W₄S₃Se₄Te (Cm, no. 8) by GFN1-xTB (tight binding) (remark: doubtful: it relaxed to a cell whose proportions differ from the given one's by over 8%) → volume of the conventional unit cell 436.0 Å³, number of formula units Z 2
BaSr₃Ca₄Bi₄S₂ (Amm2, no. 38) by HSE06 → volume of the conventional unit cell 970.7 Å³, number of atoms in the cell 28